Simulation summary

Task: estimate the r2SCAN result for In3BAs2Sb2 in P3m1.
Answer: unit cell volume (8 atoms) 224.9 Å³ and volume per atom 28.11 Å³

Task: estimate the BLYP result for SnLi2F6 in P-31m.
Answer: unit cell volume 106.5 Å³ and number of formula units Z 1

Task: estimate the r2SCAN result for ordered Cd0.6Mg0.4S0.2Te0.8 in R3m.
Answer: unit cell volume (hexagonal axes, 30 atoms) 973.5 Å³

Task: estimate the LDA result for Ca2NBr in R-3m.
Answer: unit cell volume (hexagonal axes) 231.5 Å³, number of atoms in the cell 12 and volume per atom 19.29 Å³

Task: estimate the SevenNet-0+D3(BJ) (machine-learned potential) result for ZrPbF6 in Fm-3m.
Answer: unit cell volume (32 atoms) 718.6 Å³

Q: What does r2SCAN give for Al3GaFe4 in P4/mmm?
A: The unit cell volume is 102.2 Å³, the number of formula units Z is 1 and the volume per atom is 12.78 Å³.

Task: estimate the r2SCAN result for TiNi2Na2S4 in C2/m.
Answer: unit cell volume (18 atoms) 304.0 Å³

Q: What does PBE give for NiS3 in P21?
A: The unit cell volume (Z = 4) is 382.2 Å³.